Simulation summary

Crystal & Space group & Method & Result & observed \\
\hline
Nb2Mn3Ni & R-3m & DFT-r2SCAN & E$_{coh}$ 4.62 eV atom⁻¹; total density of states (TDOS) at E$_{F}$ 1.04 per eV per atom; band value of the electronic specific heat coefficient 14.76 mJ/(mol K²); density 7.97 g/cc & - \\
tetragonal SrRh$_{2}$Zn$_{2}$ & I4/mmm, No. 139 & DFT-r2SCAN & E$_{coh}$ 3.48 eV atom⁻¹; total density of states (TDOS) at E$_{F}$ 0.41 per eV per atom; band value of the electronic specific heat coefficient 4.90 mJ/(mol K²); density 7.44 g/cc & - \\
Cr3Ni2Rh3 & Immm & DFT-r2SCAN & E$_{coh}$ 4.59 eV atom⁻¹; total density of states (TDOS) at E$_{F}$ 0.92 per eV per atom; band value of the electronic specific heat coefficient 17.36 mJ/(mol K²); density 9.49 g/cc & - \\
rhombohedral In$_{12}$Ga$_{6}$Ge & R$\bar{3}$, No. 148 & DFT-r2SCAN & E$_{coh}$ 2.51 eV atom⁻¹; total density of states (TDOS) at E$_{F}$ 0.40 per eV per atom; band value of the electronic specific heat coefficient 17.7 mJ/(mol K²); density 6.62 g/cc & - \\
tetragonal Ti$_{2}$Co$_{3}$Zn & P4/mmm, No. 123 & DFT-r2SCAN & E$_{coh}$ 4.48 eV atom⁻¹; total density of states (TDOS) at E$_{F}$ 0.58 per eV per atom; band value of the electronic specific heat coefficient 8.22 mJ/(mol K²); density 7.36 g/cc & - \\
tetragonal V$_{4}$CrMn$_{5}$ & P4/mmm, No. 123 & DFT-r2SCAN & E$_{coh}$ 4.02 eV atom⁻¹; total density of states (TDOS) at E$_{F}$ 0.55 per eV per atom; band value of the electronic specific heat coefficient 13.0 mJ/(mol K²); density 6.52 g/cc & - \\
orthorhombic La$_{3}$Si & Cmcm, No. 63 & DFT-r2SCAN & E$_{coh}$ 4.57 eV atom⁻¹; total density of states (TDOS) at E$_{F}$ 0.65 per eV per atom; band value of the electronic specific heat coefficient 6.16 mJ/(mol K²); density 5.63 g/cc & - \\
orthorhombic Ti$_{4}$Mn$_{3}$Ga & Pmmm, No. 47 & DFT-r2SCAN & E$_{coh}$ 4.13 eV atom⁻¹; total density of states (TDOS) at E$_{F}$ 0.78 per eV per atom; band value of the electronic specific heat coefficient 14.64 mJ/(mol K²); density 6.12 g/cc & - \\
rhombohedral In$_{5}$Bi & R32, No. 155 & DFT-r2SCAN & E$_{coh}$ 2.34 eV atom⁻¹; total density of states (TDOS) at E$_{F}$ 0.46 per eV per atom; band value of the electronic specific heat coefficient 6.54 mJ/(mol K²); density 7.80 g/cc; energy of formation including the spin-orbit interaction 0.034 eV atom⁻¹ & - \\
La2Ni3AgAs4 & P-4m2 & DFT-r2SCAN & E$_{coh}$ 4.46 eV atom⁻¹; total density of states (TDOS) at E$_{F}$ 0.38 per eV per atom; band value of the electronic specific heat coefficient 8.9 mJ/(mol K²); density 7.91 g/cc & - \\
tetragonal TiV$_{2}$Al$_{4}$ & I4/mmm, No. 139 & DFT-r2SCAN & E$_{coh}$ 4.39 eV atom⁻¹; total density of states (TDOS) at E$_{F}$ 0.38 per eV per atom; band value of the electronic specific heat coefficient 6.23 mJ/(mol K²); density 4.04 g/cc & - \\
tetragonal AcSbS & P4/nmm, No. 129 & r2SCAN+rVV10 & E$_{coh}$ 5.11 eV atom⁻¹; total density of states (TDOS) at E$_{F}$ 0.09 per eV per atom; band value of the electronic specific heat coefficient 0.60 mJ/(mol K²); density 7.41 g/cc; energy of formation including the spin-orbit interaction -1.874 eV atom⁻¹ & - \\
rhombohedral BaY$_{2}$Rh$_{9}$ & R$\bar{3}$m, No. 166 & DFT-r2SCAN & E$_{coh}$ 5.36 eV atom⁻¹; total density of states (TDOS) at E$_{F}$ 0.97 per eV per atom; band value of the electronic specific heat coefficient 27.4 mJ/(mol K²); density 9.72 g/cc & - \\
monoclinic bismuth antimonide (BiSb) & P2/m, No. 10 & r2SCAN+rVV10 & E$_{coh}$ 2.67 eV atom⁻¹; total density of states (TDOS) at E$_{F}$ 0.08 per eV per atom; band value of the electronic specific heat coefficient 0.36 mJ/(mol K²); density 8.21 g/cc; energy of formation including the spin-orbit interaction 0.017 eV atom⁻¹ & BiSb (R-3m): density = 8.392 g/cm³ (284.15 K, specific gravity of Bi-Sb alloy) \\
ScHfAu2Ga2 & P-6m2 & DFT-r2SCAN & E$_{coh}$ 4.49 eV atom⁻¹; total density of states (TDOS) at E$_{F}$ 0.66 per eV per atom; band value of the electronic specific heat coefficient 9.36 mJ/(mol K²); density 11.47 g/cc; energy of formation including the spin-orbit interaction -0.705 eV atom⁻¹ & - \\
hexagonal HfCrSi & P$\bar{6}$2m, No. 189 & DFT-r2SCAN & E$_{coh}$ 5.43 eV atom⁻¹; total density of states (TDOS) at E$_{F}$ 0.33 per eV per atom; band value of the electronic specific heat coefficient 2.37 mJ/(mol K²); density 9.19 g/cc; energy of formation including the spin-orbit interaction -0.588 eV atom⁻¹ & - \\
tetragonal Ca$_{3}$In$_{12}$Ga & P4/mmm, No. 123 & DFT-r2SCAN & E$_{coh}$ 2.65 eV atom⁻¹; total density of states (TDOS) at E$_{F}$ 0.38 per eV per atom; band value of the electronic specific heat coefficient 14.2 mJ/(mol K²); density 6.41 g/cc & - \\
tetragonal CaIn$_{5}$Ga & P4/mmm, No. 123 & DFT-r2SCAN & E$_{coh}$ 2.62 eV atom⁻¹; total density of states (TDOS) at E$_{F}$ 0.40 per eV per atom; band value of the electronic specific heat coefficient 6.65 mJ/(mol K²); density 6.29 g/cc & - \\
tetragonal In$_{8}$Se & I4/mmm, No. 139 & DFT-r2SCAN & E$_{coh}$ 2.47 eV atom⁻¹; total density of states (TDOS) at E$_{F}$ 0.45 per eV per atom; band value of the electronic specific heat coefficient 9.45 mJ/(mol K²); density 6.95 g/cc & - \\
rhombohedral In$_{12}$Sn$_{6}$Bi & R$\bar{3}$m, No. 166 & DFT-r2SCAN & E$_{coh}$ 2.59 eV atom⁻¹; total density of states (TDOS) at E$_{F}$ 0.42 per eV per atom; band value of the electronic specific heat coefficient 19.0 mJ/(mol K²); density 6.92 g/cc; energy of formation including the spin-orbit interaction 0.074 eV atom⁻¹ & - \\
tetragonal TiCr$_{2}$Mn$_{3}$ & P4/mmm, No. 123 & DFT-r2SCAN & E$_{coh}$ 3.61 eV atom⁻¹; total density of states (TDOS) at E$_{F}$ 0.65 per eV per atom; band value of the electronic specific heat coefficient 9.18 mJ/(mol K²); density 6.17 g/cc & - \\